Calculated properties

In the lab, P (black phosphorus, Cmce) shows an electron mass of 0.12 m_e (single crystal, cyclotron mass, field perpendicular to bc plane, 10.4 meV, cyclotron resonance). At the r2SCAN+D3(BJ) level, P (R-3m) shows a CBM effective mass of 0.44 m0.

According to r2SCAN+rVV10, LaDyO2Cl2 (P4/nmm, no. 129) has an E_f of -3.55 eV atom⁻¹.

At the HSE06 with spin–orbit coupling level, conduction electrons in SnN2S2 (C2/m, no. 12) shows a Seebeck coefficient S at T = 900 K and doping concentration 1e+18 cm⁻³ of -693 μV/K, a Seebeck coefficient S at T = 900 K and doping concentration 1e+19 cm⁻³ of -495 μV/K, a Seebeck coefficient S at T = 900 K and doping concentration 1e+20 cm⁻³ of -296 μV/K and a Seebeck coefficient S at T = 900 K and doping concentration 1e+21 cm⁻³ of -104 μV/K.

At the DFT-r2SCAN level, YGa (Cmcm, no. 63) shows an elastic tensor component C44 of 47.7 GPa, an elastic tensor component C55 of 74.5 GPa and an elastic tensor component C66 of 45.8 GPa.

According to DFT-r2SCAN, YRu2 (Fd-3m) has a r.m.s. velocity on the Fermi surface of 3.51 10⁵ m/s, a plasma frequency for light polarized along a of 3.88 eV, a plasma frequency along the b axis of 3.88 eV and a Drude plasma frequency for E ∥ c of 3.88 eV.

According to r2SCAN+U, MnP4O11 (P-1) has an average Bader volume of Mn of 10.2 Å3, an average Bader volume of P of 2.9 Å3 and an average Bader volume of O of 16.7 Å3.

At the r2SCAN with HSE06 band edges level, interstitial O in scheelite-type ScVO4 (I41/a) (in the growth that favours it most) shows a ΔHf (EF = E_VBM + Eg/2) of 3.21 eV.

According to DFT-r2SCAN, V2Co4Ni3 (C2/m, no. 12) has an elastic tensor component C11 of 318 GPa, an elastic tensor component C12 of 171 GPa, an elastic tensor component C13 of 111 GPa, an elastic tensor component C22 of 269 GPa, an elastic tensor component C23 of 162 GPa and an elastic tensor component C33 of 315 GPa.